Computed values

Pt4 Ta1 (I4/m) by EAM (force field) -> volume of the unit cell (10 atoms) 156.8 Å³, volume per atom 15.68 Å³